NiScB4 [Pbam], (100) surface, outermost layer B, subsurface ScNiB2; r2SCAN; surface energy γ: 3.04 J m⁻²
In2Pt2Sr3 [Pbcm], neutral Vac_Sr center, 8e (0.35, 0.6, 0.09), Sr-rich environment; r2SCAN; unrelaxed E_form: 2.60 eV; ΔM_tot: 0.0 μB
CoAl5Ta2 [Cmmm]; PBEsol+SOC (remark: not the ground state; doubtful: it includes the strain energy of another functional's geometry); ΔH_mix relative to TaAl3 (I4/mmm) and TaCo3 (I4/mmm): 124.3 meV/atom
LiSbP2O7 [P21]; r2SCAN; per-atom electron population of the occupied Sb(5s) states: 1.7; occupied Sb 5s band center relative to the valence band maximum: -5.68 eV; per-atom electron population of the occupied Sb(5p) states: 1.3; occupied Sb 5p band center relative to the valence band maximum: -4.79 eV; per-atom electron population of the occupied P(3p) states: 1.1; occupied P 3p band center relative to the valence band maximum: -5.97 eV
I4/mcm W5Si3(110) on P3121 AlAsO4(01-12); r²SCAN+rVV10 (remark: this method failed a lab check: work of separation); W_sep: 1.89 J m⁻²
C22H30MnN12O8 [P-1]; r²SCAN+rVV10; mh* (∥ b): 24 m0
InPtTe4 [C2/m]; r²SCAN+rVV10 (remark: metallic, and in good metals electrons carry most of the heat); Pugh's ratio B/G: 2.37; longitudinal sound velocity: 3.11 km s⁻¹; transverse sound velocity: 1.62 km s⁻¹; average sound speed v_avg: 1.81 km s⁻¹; characteristic Debye temperature Θ: 178 K; lower limit of lattice thermal conductivity: 0.39 W m-1 K-1
Au2AgMg8 [C2/m]; r2SCAN; real part of the relative permittivity at 633 nm: -25; imaginary permittivity ε″ at 633 nm: 14
TaRhPt3 [C2/c]; r2SCAN; mean Bader effective charge QB of Ta: 1.78 e; mean Bader effective charge QB of Rh: -0.16 e; mean Bader effective charge QB of Pt: -0.54 e
Al3GaZn4Y2 [P-4m2]; r2SCAN; ε″ (interband, 0.5 eV): 31; ε″ (interband, 0.75 eV): 20; ε″ (interband, 1 eV): 25; ε″ (interband, 1.25 eV): 26; ε″ (interband, 1.5 eV): 29; ε″ (interband, 2 eV): 27
RhFeYGe2 [I-4m2]; r2SCAN; per-atom electron population of the occupied Ge(4s) states: 1.3; occupied Ge 4s band center relative to the Fermi level: -9.62 eV; per-atom electron population of the occupied Ge(4p) states: 3.1; occupied Ge 4p band center relative to the Fermi level: -3.71 eV
SnCoMnTi [F-43m], biaxially strained by +3% in the (001) plane; HSE06; lowest zone-centre optic mode frequency (negative when imaginary): 205.4 cm⁻¹